Simulation summary

* Ta2Ru (space group I4/mmm): BLYP cell volume per atom 17.4 A^3/atom
* monoclinic MgGaInSe2Te2 (space group C2): r²SCAN formation energy from the elements -0.76 eV/atom